Computed values

compound  space group  system  theory  result
WTiCrO₆  P4₂nm  at 600 K  r2SCAN+U  a-axis lattice thermal conductivity 4.5 W/m·K; phonon thermal conductivity along b 4.5 W/m·K; c-axis lattice thermal conductivity 4.6 W/m·K
PdGeF₆  R-3  at 300 K  r2SCAN meta-GGA  phonon thermal conductivity 7.6 W/m·K; lattice thermal conductivity κ_pure of isotopically pure material 7.7 W/m·K; phonon thermal conductivity for a grain size of 100 nm 4.8 W/m·K; lattice contribution to the thermal diffusivity 2.8 mm²/s; constant-volume volumetric heat capacity ρc_v 2.69 MJ/(m³ K); anharmonic phonon linewidth as a percentage of phonon frequency (weighted by heat capacity) 2.3